With GGA-PBEsol, we obtain for Cs5AuSOSe (P4mm) (remark: doubtful: the cell and its end members may not have kept one structure) a mixing energy relative to Cs5AuO2Se and Cs5AuS2Se in the P4/mmm structure of -7.435 meV/atom.